DFT results

Sc6TeO12 [R-3, #148], at 12 GPa; evGW@r²SCAN; calculated band gap: 7.12 eV
Lu3B5O12 [Pmna, #53], Cl on the O site, 4h site at (0, 0.24, 0.07), under the most favorable growth conditions for the defect; r²SCAN with HSE06 band edges; formation energy with Fermi level at valence band top (charge +1): -1.12 eV; formation energy with Fermi level at valence band top (charge -1): 10.55 eV
V2FeRh3 [Cmmm]; r2SCAN; plasma frequency: 4.86 eV; rms Fermi velocity: 4.50 ×10⁵ m/s; resistivity times mean free path: 10.0 ×10⁻¹⁶ Ω m²; lowest plasma frequency: 4.40 eV; highest plasma frequency: 5.43 eV; resistivity times mean free path along best axis: 8.14 ×10⁻¹⁶ Ω m²
CeEr3S6 [P2_1/m, #11]; HSE06 (remark: 4f levels left out); calculated band gap: 1.76 eV
Ti3Cu2 [I4/mmm, #139]; SevenNet-0 (machine-learned potential); volume: 15.1 Å³ per atom
K3Mn2O8 [R-3m, #166]; r²SCAN+U; resistivity times mean free path along worst axis: 201 ×10⁻¹⁶ Ω m²; spin polarisation of current: 100 %
NiPdPt [Cmcm, #63]; r2SCAN; mean Bader charge (Ni): 0.41 e; mean Bader charge (Pd): 0.01 e; mean Bader charge (Pt): -0.41 e
Sc3AuZn2 [P-3m1, #164]; r2SCAN; interband ε2 (0.5 eV): 59; interband ε2 (0.75 eV): 23; interband ε2 (1 eV): 12; interband ε2 (1.25 eV): 12; interband ε2 (1.5 eV): 15; interband ε2 (2 eV): 13